We ran r²SCAN on K2NaCuF6 [Fm-3m] and found that its shortest Cu–F bond length is 1.89 Å, its shortest Na–F bond length is 2.21 Å and its shortest K–F bond length is 2.90 Å.
When CaZr4Ir5 [P4/mmm, tetragonal] is calculated with r²SCAN, the density of electronic states at εF is 0.65 per eV per atom.
When a (010)-oriented surface of K2MnV2O7 [C2/c, monoclinic] is calculated with r²SCAN+rVV10, the surface energy per unit area is 0.60 J/m².
When an a-Zr0.8Ca0.2O1.8/4H-SiC gate stack is calculated with r²SCAN with hybrid band edges (remark: a learned potential made the glass; this method failed a lab check: barrier for electrons), the conduction band discontinuity (Zr0.8Ca0.2O1.8 minus 4H-SiC) is 0.526 eV.
When xenotime-type lutetium phosphate is calculated with HSE06+BSE (remark: doubtful), the electron–hole binding energy of the lowest direct excitonic state is 1.837 eV, the E_opt (first bright exciton) is 6.252 eV and the n_BSE(589 nm) is 1.840. When it is measured, the refractive index is 1.675 (at 589 nm, in the basal plane).
When Sr6Co5O15 [C2, monoclinic] is calculated with r²SCAN+U, the modulus of rigidity (G) is 59.6 GPa, the Young's modulus is 152 GPa, the Poisson's ratio is 0.28, the ρ_calc is 5.39 g/cm3, the bulk modulus B is 112 GPa and the universal elastic anisotropy index is 0.49.
We ran r²SCAN, with HSE06's ε∞ on Gd2O3 [C2/m] and found that its static εr is 24.4. Experiment gives Gd2O3 (Ia-3) a static permittivity of 11.4 (polycrystal, 298 K).
When HfRh [Pm-3m, cubic] is calculated with SCAN, the a-axis length is 3.229 Å. Experiment gives it a = 3.227 Å (CsCl type, X-ray diffraction).
When Ba2AuGa5 [Cmcm] is calculated with r²SCAN, the Im ε_inter at ħω = 3 eV is 15 and the Im ε_inter at ħω = 5 eV is 5.4.
We ran r²SCAN on MgZn3Al12 [P4/mmm, tetragonal] and found that its reflectivity at 450 nm is 89 %, its reflectivity at 550 nm is 88 %, its reflectivity at 633 nm is 83 % and its reflectivity at 650 nm is 82 %.
We ran r²SCAN+SOC on Fe3CoP4 [Pm, monoclinic] and found that its spin contribution to the magnetization is 0.08 T.
When Sc2GaAlN4 [C2/m, monoclinic] (under an applied pressure of 2 GPa) is calculated with GGA-PBEsol, the atomic volume is 9.9 Å^3/atom.
We ran r²SCAN on La3Ga5 [Cmcm, orthorhombic] and found that its partial DOS of La 5d states at EF per eV and La atom is 0.83, its partial DOS of La 4f states at EF per eV and La atom is 0.066, its partial DOS of Ga 4s states at EF per eV and Ga atom is 0.014 and its partial DOS of Ga 4p states at EF per eV and Ga atom is 0.27.
We ran HSE on a vacancy of Cu next to a vacancy of Cu in Cu2O [Pn-3m] and found that its total magnetization for charge state q = 0 is 2 μ_B and its total magnetization for charge state q = -2 is 0 μ_B.
When CrAg7 [Fm-3m] is calculated with r²SCAN, the Im ε_inter at ħω = 3 eV is 2.7 and the Im ε_inter at ħω = 5 eV is 4.6.
When VMoB [Pnma, orthorhombic] is calculated with r²SCAN, the Im ε_inter at ħω = 0.5 eV is 56, the Im ε_inter at ħω = 0.75 eV is 51, the Im ε_inter at ħω = 1 eV is 47, the Im ε_inter at ħω = 1.25 eV is 40, the Im ε_inter at ħω = 1.5 eV is 33 and the Im ε_inter at ħω = 2 eV is 26.
We ran HSE on a (100)-oriented surface of Mn4GaAl5 [C2/m, monoclinic] (t_film = 11.8 Å) and found that its near-Fermi-level density of states (DOS, window half-width ≈ 0.2 eV) is 0.381 states/eV per atom, its spin polarization around the Fermi energy is -34.73 % and its largest atomic spin magnetic moment is 4.300 μ_B.
We ran r²SCAN on Ag8Se [I4/mmm, tetragonal] and found that its ρλ figure of merit along the worst transport axis is 23.7 ×10⁻¹⁶ Ω m².
We ran r²SCAN on Ni5Cu2Zn [I4/mmm, tetragonal] and found that its main component Vzz of the EFG tensor at Cu is -0.45 ×10²¹ V/m², its quadrupole asymmetry parameter for copper is 0.00, its abs(CQ) for Cu is 2.39 MHz, its maximum copper nuclear quadrupole resonance (NQR) frequency is 1.19 MHz, its main component Vzz of the EFG tensor at Zn is -0.53 ×10²¹ V/m² and its quadrupole asymmetry parameter for zinc is 0.00.
We ran r²SCAN on LaPtAlO6 [P312, trigonal] and found that its phonon contribution to the Helmholtz free energy (T = 50 K) is 67 meV atom⁻¹, its phonon contribution to the Helmholtz free energy (T = 100 K) is 65 meV atom⁻¹, its phonon contribution to the Helmholtz free energy (T = 200 K) is 56 meV atom⁻¹, its phonon contribution to the Helmholtz free energy (T = 298 K) is 39 meV atom⁻¹, its phonon contribution to the Helmholtz free energy (T = 600 K) is -48 meV atom⁻¹ and its phonon contribution to the Helmholtz free energy (T = 1000 K) is -220 meV atom⁻¹.
We ran r²SCAN, at 300 K with vibrations on Cr4SnS8 [F-43m] and found that its phonon-corrected volume V at 300 K from the r2SCAN meta-GGA is 19.87 Å^3/atom.
When the tetragonal Nb5Te4 (110)/cubic LaN (100) interface is calculated with r²SCAN+rVV10 (remark: this method failed a lab check: work of separation), the ideal work of separation is 0.93 J/m².
When Sr6Fe5O15 [P1, triclinic] is calculated with r²SCAN+U, the electron effective mass in a direction tilted 16 degrees from the a axis is 6.9 m0 and the me* at 18° from the (010) plane normal is 10 m0.
When Y4TeS2 [R-3m, rhombohedral] is calculated with r²SCAN+rVV10, the average partial charge on yttrium by Bader partitioning is 1.28 e, the average partial charge on tellurium by Bader partitioning is -1.42 e and the average partial charge on sulfur by Bader partitioning is -1.84 e.